Calculated properties

Q: What does DFT-r2SCAN give for the 119Sn Mössbauer parameters of MgIn₄Sn₃ (Immm)?
A: The average Mössbauer isomer shift (IS) referenced to CaSnO₃ or SnO₂ is 2.81 mm/s.

Task: estimate the DFT-r2SCAN result for the 119Sn Mössbauer parameters of Mg₂GaSn₂ (Cmc2₁).
Answer: average Mössbauer isomer shift (IS) referenced to CaSnO₃ or SnO₂ 2.36 mm/s

Q: What does DFT-r2SCAN give for the 119Sn Mössbauer parameters of Ba₂Mg₃AgSn₄ (P-4m2)?
A: The average Mössbauer isomer shift (IS) referenced to CaSnO₃ or SnO₂ is 2.06 mm/s.

Q: What does r²SCAN+rVV10 give for the 119Sn Mössbauer parameters of Sn₅PSe₄ (I4/mmm)?
A: The average Mössbauer isomer shift (IS) referenced to CaSnO₃ or SnO₂ is 3.40 mm/s.

Q: What does DFT-r2SCAN give for the 119Sn Mössbauer parameters of CaPd₄Sn₆ (I-42m)?
A: The average Mössbauer isomer shift (IS) referenced to CaSnO₃ or SnO₂ is 2.14 mm/s.

Task: estimate the DFT-r2SCAN result for the 119Sn Mössbauer parameters of Ca₂InSn₅ (Pbam).
Answer: average Mössbauer isomer shift (IS) referenced to CaSnO₃ or SnO₂ 2.57 mm/s

Q: What does DFT-r2SCAN give for the 119Sn Mössbauer parameters of Ba₂Ir₃PtSn₄ (P-4m2)?
A: The average Mössbauer isomer shift (IS) referenced to CaSnO₃ or SnO₂ is 1.71 mm/s.

Q: What does r²SCAN+rVV10 give for the 119Sn Mössbauer parameters of Li₂Sn₃Br₈ (C2/m)?
A: The average Mössbauer isomer shift (IS) referenced to CaSnO₃ or SnO₂ is 4.25 mm/s.

Task: estimate the DFT-r2SCAN result for the 119Sn Mössbauer parameters of Ba₂MgPd₃Sn₄ (P-4m2).
Answer: average Mössbauer isomer shift (IS) referenced to CaSnO₃ or SnO₂ 1.97 mm/s

Task: estimate the DFT-r2SCAN result for the 119Sn Mössbauer parameters of Y₃RuSn₂ (Pnma).
Answer: average Mössbauer isomer shift (IS) referenced to CaSnO₃ or SnO₂ 1.77 mm/s

Task: estimate the DFT-r2SCAN result for the 119Sn Mössbauer spectrum of Ba2CuGa3Sn4 (P-4m2).
Answer: average Mössbauer isomer shift (IS) referenced to CaSnO₃ or SnO₂ 2.15 mm/s